C16H15Br3S2 (No. 2) | r2SCAN with spin–orbit coupling | bandgap (r2SCAN, SOC included): 2.80 eV
CuRu2Hf3 (No. 123) | r²SCAN | CIE L*: 76 | CIELAB a* (+ red, − green): -1 | b* coordinate in CIELAB colour space: 5 | CIELAB chroma C*: 5
ordered Au2Ga0.5Al0.5 (No. 14) | r²SCAN | D(EF) with spin-orbit interaction: 0.30 per eV per atom
La3TaO7 (P-1), electrons | r2SCAN with spin–orbit coupling | thermoelectric power (TEP) at 600 K with doping of 1e+18 per cubic centimetre: -707 μV/K | thermoelectric power (TEP) at 600 K with doping of 1e+19 per cubic centimetre: -508 μV/K | thermoelectric power (TEP) at 600 K with doping of 1e+20 per cubic centimetre: -310 μV/K | thermoelectric power (TEP) at 600 K with doping of 1e+21 per cubic centimetre: -117 μV/K
spinel In2CdO4 | PET-OMat-S (machine-learned potential) | lowest optical phonon frequency at Γ (imaginary shown as negative): 82.10 cm-1
CaRuNiGa2 (I-4m2) | r2SCAN+rVV10 | heat of formation: -0.42 eV/atom
Nd4N2Te3 (No. 62) | r2SCAN+rVV10 (remark: 4f levels left out) | E above hull: 0.0 meV per atom | ρ: 6.69 g cm⁻³ | E_form (SOC): -1.771 eV/atom
TlOsBr6 (C2/c) | HSE | computed band gap: 1.11 eV